Computed values

Within r2SCAN, Mg₄Pd₂Sn₅ [No. 10] is found to have an imaginary dielectric function ε_2 (interband only) at 0.5 eV of 127, an imaginary dielectric function ε_2 (interband only) at 0.75 eV of 90, an imaginary dielectric function ε_2 (interband only) at 1 eV of 62, an imaginary dielectric function ε_2 (interband only) at 1.25 eV of 42, an imaginary dielectric function ε_2 (interband only) at 1.5 eV of 31 and an imaginary dielectric function ε_2 (interband only) at 2 eV of 22. Hf3Zr2TiSn2 [Fmmm] was studied in r2SCAN, where its density equals 9.809 g cm⁻³, its mean nearest-neighbour (NN) spacing equals 3.100 Å, its length of lattice vector a equals 8.714 Å, its b-axis length equals 8.821 Å, its unit-cell edge length c equals 8.838 Å and its mean interatomic distance between zirconium and its 12 nearest neighbouring atoms equals 3.108 Å. Within WC, IrGa₂Al₆ [No. 189] (remark: doubtful: it includes the strain energy of another functional's geometry) is found to have an E_form of -0.27 eV per atom. MgPtSi [No. 62] was studied in r2SCAN, where its ρλ along the worst axis equals 19.4 ×10⁻¹⁶ Ω m². BaMg₅Bi₄ [No. 164] (temp. 300 K) was studied in r²SCAN+rVV10, where its phonon frequency at which cumulative κ_lat reaches 50% of the total equals 38 cm⁻¹ and its phonon frequency at which cumulative κ_lat reaches 90% of the total equals 82 cm⁻¹. C₁₄H₈S₂ [No. 14] was studied in r²SCAN+rVV10, where its C46 equals 0.8 GPa. Within r²SCAN + SOC, Fe₅Rh₂Pt₅ [No. 12] is found to have a MAE per unit volume of 1.25 MJ/m³, a MAE of 0.26 meV per magnetic atom, an anisotropy field of 2.4 T, a hardness parameter κ of 0.96, an upper bound on (BH)_max of 336 kJ/m³ and a magnetization due to electron spin of 1.30 T. SrPd₃Ga₉ [No. 12] was studied in r2SCAN, where its imaginary dielectric function ε_2 (interband only) at 3 eV equals 13 and its imaginary dielectric function ε_2 (interband only) at 5 eV equals 7.1. Bi substituting for Se in YSeF [P63/mmc] (1 in 18) was studied in r²SCAN+D3(BJ), where its total spin moment per cell equals 1 μB and its largest on-site spin moment equals 0.414 μB. Within rev-vdW-DF2, In₂S₂Te [No. 160] is found to have a calculated bandgap of 0.00 eV. TiPd₂In₂ [No. 59] was studied in r2SCAN, where its lightness in the CIE L*a*b* color space equals 79, its CIELAB a* (+ red, − green) equals 0.00, its b* coordinate in CIELAB colour space equals 2 and its chroma in the CIE L*a*b* colour space equals 2. Ru₄Cu₃NiP₄ [No. 215] (constrained to the Ru₄NiPd₃P₄ lattice) was studied in LDA (remark: doubtful), where its near-Fermi-level density of states (DOS, window half-width ≈ 0.4 eV) equals 0.457 states/eV per atom. Sr₃ZnGe₂O₈ [No. 164] was studied in r2SCAN (remark: has imaginary modes; without LO-TO splitting), where its highest Γ-point phonon frequency equals 868 cm⁻¹. The (111) surface of Heusler Pd2TiSn [Fm-3m] was studied in PBEsol (remark: perhaps lowered by a distortion), where its surface energy equals 1.45 J/m^2. Within PET-OMat-S+D3(BJ) (machine-learned potential), YScIn₂N₄ [No. 139] (pressurized to 16 GPa) (remark: without LO-TO splitting) is found to have a highest Γ-point phonon frequency of 564 cm⁻¹. Within r²SCAN+U, Ru₂VO₅ [No. 15] is found to have a highest magnetic moment on any atom of 1.09 μB, a volume magnetization μ_0M of 0.14 T, a Fermi-level spin polarization magnitude of 89 % and an energy of the lowest non-ferromagnetic order relative to the ferromagnetic state of 12 meV per magnetic atom.